Calculated properties

We ran r2SCAN meta-GGA on Ba3Sr2Ca4 (C2/m) and found that its Ba 5p orbital occupancy per atom is 6.0 and its E_F-referenced center of mass of the occupied Ba 5p partial DOS is -14.59 eV.
When YPdZnGa₂ (I4̄m2, tetragonal) is calculated with r2SCAN meta-GGA, the Y 4d orbital occupancy per atom is 2.0, the E_F-referenced center of mass of the occupied Y 4d partial DOS is -2.18 eV, the Pd 4d orbital occupancy per atom is 9.3, the E_F-referenced center of mass of the occupied Pd 4d partial DOS is -3.32 eV, the Zn 3d orbital occupancy per atom is 9.9 and the E_F-referenced center of mass of the occupied Zn 3d partial DOS is -7.50 eV.
When C₆H₁₀CuN₈O₆ (P1̄, triclinic) is calculated with r2SCAN+rVV10, the N 2p orbital occupancy per atom is 3.6, the occupied N 2p band center relative to the valence band maximum is -5.59 eV, the H 1s orbital occupancy per atom is 0.4 and the occupied H 1s band center relative to the valence band maximum is -7.80 eV.
When Ba₂Zn₃In₂ (C2/m, monoclinic) is calculated with r2SCAN meta-GGA, the In 5p orbital occupancy per atom is 3.1 and the E_F-referenced center of mass of the occupied In 5p partial DOS is -1.90 eV.
We ran r2SCAN meta-GGA on UFeGa₅ (P4/mmm, tetragonal) and found that its U 6d orbital occupancy per atom is 3.2, its E_F-referenced center of mass of the occupied U 6d partial DOS is -3.26 eV, its U 5f orbital occupancy per atom is 2.9, its E_F-referenced center of mass of the occupied U 5f partial DOS is -0.84 eV, its Fe 3d orbital occupancy per atom is 6.8 and its E_F-referenced center of mass of the occupied Fe 3d partial DOS is -2.40 eV.
We ran r2SCAN+rVV10 on La₄IrTe₃ (P2/c, monoclinic) and found that its La 5d orbital occupancy per atom is 2.1, its E_F-referenced center of mass of the occupied La 5d partial DOS is -2.72 eV, its La 4f orbital occupancy per atom is 0.2, its E_F-referenced center of mass of the occupied La 4f partial DOS is -2.39 eV, its Ir 5d orbital occupancy per atom is 7.9 and its E_F-referenced center of mass of the occupied Ir 5d partial DOS is -2.66 eV.
When Ba₂Pd₆CuSi (C2/m, monoclinic) is calculated with r2SCAN meta-GGA, the Si 3p orbital occupancy per atom is 2.8 and the E_F-referenced center of mass of the occupied Si 3p partial DOS is -3.67 eV.
We ran r2SCAN meta-GGA on Sc₄Pt₅Al (P4/mmm, tetragonal) and found that its Sc 3d orbital occupancy per atom is 1.8, its E_F-referenced center of mass of the occupied Sc 3d partial DOS is -3.12 eV, its Pt 5d orbital occupancy per atom is 9.0, its E_F-referenced center of mass of the occupied Pt 5d partial DOS is -3.89 eV, its Al 3p orbital occupancy per atom is 2.3 and its E_F-referenced center of mass of the occupied Al 3p partial DOS is -4.72 eV.
When Mn3TiS6 (R3) is calculated with r2SCAN meta-GGA, the Mn 3d orbital occupancy per atom is 5.2, the E_F-referenced center of mass of the occupied Mn 3d partial DOS is -3.60 eV, the Ti 3d orbital occupancy per atom is 2.6, the E_F-referenced center of mass of the occupied Ti 3d partial DOS is -3.26 eV, the S 3p orbital occupancy per atom is 4.8 and the E_F-referenced center of mass of the occupied S 3p partial DOS is -3.45 eV.
When Sc₅Ge₄ (Pnma, orthorhombic) is calculated with r2SCAN meta-GGA, the Sc 3d orbital occupancy per atom is 1.8, the E_F-referenced center of mass of the occupied Sc 3d partial DOS is -1.77 eV, the Ge 4s orbital occupancy per atom is 1.4, the E_F-referenced center of mass of the occupied Ge 4s partial DOS is -8.45 eV, the Ge 4p orbital occupancy per atom is 3.3 and the E_F-referenced center of mass of the occupied Ge 4p partial DOS is -2.31 eV.
We ran r2SCAN meta-GGA on AgGeTeO₆ (C2/c, monoclinic) and found that its Ag 4d orbital occupancy per atom is 9.4, its occupied Ag 4d band center relative to the valence band maximum is -2.52 eV, its Ge 4s orbital occupancy per atom is 0.6, its occupied Ge 4s band center relative to the valence band maximum is -8.14 eV, its Ge 4p orbital occupancy per atom is 0.9 and its occupied Ge 4p band center relative to the valence band maximum is -5.09 eV.
We ran r2SCAN+rVV10 on KYMgCl6 (P-31c) and found that its K 3p orbital occupancy per atom is 6.0, its occupied K 3p band center relative to the valence band maximum is -10.71 eV, its Y 4d orbital occupancy per atom is 1.6, its Cl 3p orbital occupancy per atom is 5.6 and its occupied Cl 3p band center relative to the valence band maximum is -1.01 eV.
We ran r2SCAN meta-GGA on MgPtZn₄ (F4̄3m, cubic) and found that its Pt 5d orbital occupancy per atom is 9.3, its E_F-referenced center of mass of the occupied Pt 5d partial DOS is -3.41 eV, its Zn 3d orbital occupancy per atom is 10 and its E_F-referenced center of mass of the occupied Zn 3d partial DOS is -8.06 eV.
When TiRh₅As (P4/mmm, tetragonal) is calculated with r2SCAN meta-GGA, the As 4p orbital occupancy per atom is 3.4 and the E_F-referenced center of mass of the occupied As 4p partial DOS is -4.96 eV.
When LaCoPO (P4/nmm, tetragonal) is calculated with r2SCAN meta-GGA, the La 5d orbital occupancy per atom is 1.4, the E_F-referenced center of mass of the occupied La 5d partial DOS is -4.15 eV, the La 4f orbital occupancy per atom is 0.2, the E_F-referenced center of mass of the occupied La 4f partial DOS is -3.27 eV, the Co 3d orbital occupancy per atom is 8.0 and the E_F-referenced center of mass of the occupied Co 3d partial DOS is -2.19 eV.
When Rh₃B (Cmcm, orthorhombic) is calculated with r2SCAN meta-GGA, the Rh 4d orbital occupancy per atom is 8.2, the E_F-referenced center of mass of the occupied Rh 4d partial DOS is -3.04 eV, the B 2p orbital occupancy per atom is 2.3 and the E_F-referenced center of mass of the occupied B 2p partial DOS is -5.01 eV.